First-principles data

CsCaMnCl6 (C2) was studied in r2SCAN+U+rVV10, where its electron effective mass m* equals 11.00 mₑ.
BeZn3Se4 (P-43m, No. 215) was studied in r2SCAN, where its electron effective mass m* equals 0.16 mₑ.
Within r2SCAN, BaIn2HfF8 (P2/m, No. 10) is found to have an electron effective mass m* of 0.72 mₑ.
NaPmTe2 (R-3m, No. 166) was studied in r2SCAN+rVV10, where its electron effective mass m* equals 0.44 mₑ.
CuSbO3F (P-1) was studied in r2SCAN, where its electron effective mass m* equals 0.38 mₑ.
Within HSE03, AgIn4AlSe8 (P-42m, No. 111) is found to have an electron effective mass m* of 0.16 mₑ.
Within r2SCAN+U, BaSrInWO6 (C2/c) is found to have an electron effective mass m* of 3.10 mₑ.
Within r2SCAN+rVV10, Ge3TeSe2 (P3m1, No. 156) is found to have an electron effective mass m* of 0.21 mₑ.
Within r2SCAN+rVV10, Pb2US4Br (C2/m, No. 12) is found to have an electron effective mass m* of 10.00 mₑ.
Within r2SCAN, Be2Sn2P3As (C2, No. 5) is found to have an electron effective mass m* of 0.33 mₑ.
Li2Nb2Se3S (P3m1, No. 156) was studied in TASK, where its electron effective mass m* equals 0.56 mₑ.
Cs4Li4Te3S (I4mm) was studied in r2SCAN+D3(BJ) (remark: doubtful), where its electron effective mass m* equals 0.74 mₑ.
Within HISS, Cu2InAlTe2Se2 (P1, No. 1) is found to have an electron effective mass m* of 0.15 mₑ.
RbPdRhF6 (Imma, No. 74) was studied in r2SCAN, where its electron effective mass m* equals 2.50 mₑ.
Within r2SCAN, KRbSn2S2O (C2/m, No. 12) is found to have an electron effective mass m* of 0.27 mₑ.
Within r2SCAN+U+rVV10, VClF (C2/m, No. 12) is found to have an electron effective mass m* of 3.00 mₑ.